DFT results

Pt₅Sn₂ in P4/mmm, #123 was studied in r2SCAN, where its minimum Pt–Sn interatomic distance equals 2.70 angstrom and its minimum Pt–Pt interatomic distance equals 2.83 angstrom.
Ti₃InN in Cmcm, #63 was studied in r2SCAN, where its minimum Ti–N interatomic distance equals 2.05 angstrom and its minimum Ti–In interatomic distance equals 2.83 angstrom.
ScNi₂Sn₃ in I4/mmm, #139 was studied in r2SCAN, where its minimum Ni–Sn interatomic distance equals 2.42 angstrom and its minimum Sc–Ni interatomic distance equals 3.05 angstrom.
C₉H₁₀N₄O₂S in P-1, #2 was studied in r2SCAN+rVV10, where its minimum H–N interatomic distance equals 1.01 angstrom, its minimum C–H interatomic distance equals 1.08 angstrom, its minimum C–N interatomic distance equals 1.15 angstrom, its minimum C–O interatomic distance equals 1.23 angstrom, its minimum C–C interatomic distance equals 1.42 angstrom and its minimum C–S interatomic distance equals 1.75 angstrom.
Within r2SCAN, Cu₂PdF₈ in P2₁/c, #14 is found to have a minimum Cu–F interatomic distance of 1.87 angstrom and a minimum Pd–F interatomic distance of 1.92 angstrom.
CuTe2Cl in P21/c was studied in r2SCAN+rVV10, where its minimum Cu–Cl interatomic distance equals 2.32 angstrom and its minimum Cu–Te interatomic distance equals 2.52 angstrom.
Within r2SCAN, Y6Mg23Zn in Fm-3m is found to have a minimum Y–Zn interatomic distance of 2.89 angstrom and a minimum Mg–Mg interatomic distance of 2.92 angstrom.
CaNi₂Cu₁₀ in Fmmm, #69 was studied in r2SCAN, where its minimum Cu–Cu interatomic distance equals 2.38 angstrom, its minimum Ni–Ni interatomic distance equals 2.38 angstrom, its minimum Ni–Cu interatomic distance equals 2.40 angstrom and its minimum Ca–Cu interatomic distance equals 2.96 angstrom.
LaFe₂Co₂B in Cmm2, #35 was studied in r2SCAN, where its minimum Co–B interatomic distance equals 2.07 angstrom, its minimum Fe–B interatomic distance equals 2.13 angstrom, its minimum Fe–Co interatomic distance equals 2.42 angstrom, its minimum La–Co interatomic distance equals 2.93 angstrom and its minimum La–Fe interatomic distance equals 3.01 angstrom.
Within r2SCAN, Zn2Ga6Sn in P4/mmm is found to have a minimum Zn–Zn interatomic distance of 2.48 angstrom, a minimum Zn–Ga interatomic distance of 2.68 angstrom, a minimum Ga–Ga interatomic distance of 2.78 angstrom and a minimum Zn–Sn interatomic distance of 3.04 angstrom.
SrRhGa₄Ge₂ in P4/mmm, #123 was studied in r2SCAN, where its minimum Ge–Ge interatomic distance equals 2.49 angstrom, its minimum Rh–Ga interatomic distance equals 2.55 angstrom and its minimum Sr–Ge interatomic distance equals 3.29 angstrom.
Within r2SCAN+U, FrMo₃O₈ in P-3m1, #164 is found to have a minimum Mo–O interatomic distance of 1.73 angstrom and a minimum Fr–O interatomic distance of 3.37 angstrom.
Within r2SCAN, La17Al4Si9N33 in F-43m is found to have a minimum Si–N interatomic distance of 1.72 angstrom, a minimum Al–N interatomic distance of 1.88 angstrom and a minimum La–N interatomic distance of 2.46 angstrom.
Within r2SCAN, SrMgPt₂Zn in I-4m2, #119 is found to have a minimum Mg–Pt interatomic distance of 2.63 angstrom, a minimum Pt–Zn interatomic distance of 2.63 angstrom and a minimum Sr–Pt interatomic distance of 3.25 angstrom.
Li₂Th₂As₃O in P4/nmm, #129 was studied in r2SCAN, where its minimum Th–O interatomic distance equals 2.41 angstrom, its minimum Li–As interatomic distance equals 2.59 angstrom, its minimum As–As interatomic distance equals 2.84 angstrom and its minimum Th–As interatomic distance equals 3.03 angstrom.
Within r2SCAN, Ti₂O(PO₄)₂ in P-1, #2 is found to have a minimum P–O interatomic distance of 1.51 angstrom and a minimum Ti–O interatomic distance of 1.71 angstrom.
Within r2SCAN, AuSnP₂ in C2/m, #12 is found to have a minimum P–P interatomic distance of 2.22 angstrom, a minimum Au–P interatomic distance of 2.43 angstrom and a minimum Sn–P interatomic distance of 2.84 angstrom.
Within r2SCAN+rVV10, C₁₅H₁₄ClN₃O₅ in P-1, #2 is found to have a minimum H–O interatomic distance of 0.97 angstrom, a minimum H–N interatomic distance of 1.04 angstrom, a minimum C–H interatomic distance of 1.08 angstrom, a minimum O–N interatomic distance of 1.23 angstrom, a minimum C–O interatomic distance of 1.24 angstrom and a minimum C–N interatomic distance of 1.29 angstrom.
36H-SiC in P3m1 was studied in r2SCAN, where its minimum Si–C interatomic distance equals 1.88 angstrom.
ordered FeTe₀.₇₅S₀.₂₅ in P4mm, #99 was studied in r2SCAN+rVV10, where its minimum Fe–S interatomic distance equals 2.30 angstrom and its minimum Fe–Te interatomic distance equals 2.60 angstrom.
Ti₃Ta in Cmcm, #63 was studied in r2SCAN, where its minimum Ti–Ti interatomic distance equals 2.75 angstrom and its minimum Ta–Ta interatomic distance equals 2.80 angstrom.
Yb₂Cu₃(TeO₃)₄Cl₄ in P-1, #2 was studied in r2SCAN+U+rVV10, where its minimum Te–O interatomic distance equals 1.89 angstrom, its minimum Cu–O interatomic distance equals 1.93 angstrom, its minimum Yb–O interatomic distance equals 2.25 angstrom and its minimum Cu–Cl interatomic distance equals 2.27 angstrom.
Within r2SCAN+rVV10, KPb₂Br₅ in I4/mcm, #140 is found to have a minimum Pb–Br interatomic distance of 2.92 angstrom and a minimum K–Br interatomic distance of 3.51 angstrom.
LaH(CN₂) in P2₁/m, #11 was studied in r2SCAN, where its minimum C–N interatomic distance equals 1.23 angstrom and its minimum La–H interatomic distance equals 2.34 angstrom.
Mg₃ZnAl₃Ge₂ in P-62m, #189 was studied in r2SCAN, where its minimum Al–Ge interatomic distance equals 2.59 angstrom, its minimum Zn–Al interatomic distance equals 2.63 angstrom and its minimum Mg–Zn interatomic distance equals 2.75 angstrom.
Within r2SCAN+rVV10, C₁₁H₁₀Br₂N₄ in C2/c, #15 is found to have a minimum H–N interatomic distance of 1.03 angstrom, a minimum C–H interatomic distance of 1.08 angstrom, a minimum C–N interatomic distance of 1.33 angstrom, a minimum C–C interatomic distance of 1.38 angstrom and a minimum C–Br interatomic distance of 1.89 angstrom.
Ag₄BrClF₂ in Pmmn, #59 was studied in r2SCAN, where its minimum Ag–F interatomic distance equals 2.22 angstrom, its minimum Ag–Cl interatomic distance equals 2.51 angstrom and its minimum Ag–Br interatomic distance equals 2.69 angstrom.
Within r2SCAN+U, MnVO₄·H₂O in C2/c, #15 is found to have a minimum O–H interatomic distance of 0.98 angstrom, a minimum V–O interatomic distance of 1.70 angstrom and a minimum Mn–O interatomic distance of 1.89 angstrom.
C₁₁H₁₂N₂O₃S in P-1, #2 was studied in r2SCAN+rVV10, where its minimum C–S interatomic distance equals 1.69 angstrom.
Within r2SCAN, Zr₆FeNi in Amm2, #38 is found to have a minimum Zr–Ni interatomic distance of 2.61 angstrom and a minimum Zr–Fe interatomic distance of 2.62 angstrom.
CrFeCo₁₄ in P4/mmm, #123 was studied in r2SCAN, where its minimum Co–Co interatomic distance equals 2.48 angstrom, its minimum Cr–Co interatomic distance equals 2.50 angstrom and its minimum Fe–Co interatomic distance equals 2.50 angstrom.
AcInPuO6 in P-31c was studied in r2SCAN+U, where its minimum Pu–O interatomic distance equals 2.07 angstrom, its minimum In–O interatomic distance equals 2.18 angstrom and its minimum Ac–O interatomic distance equals 2.54 angstrom.